DFT results

When trigonal Sn3Zn3Se5Te (P3m1) is calculated with DFT-HSE06, the calculated smallest direct gap is 0.916 eV.